Simulation summary

Formula & Space group & System & Functional & Defect formation energy at the valence band maximum (q = +1) [eV] & Defect formation energy at the valence band maximum (q = 0) [eV] \\
\hline
AgCuHgGeS4 & I-4 & Sr_Ag center, in the growth that favours it most & r²SCAN with HSE06 band edges & 0.81 & 1.85 \\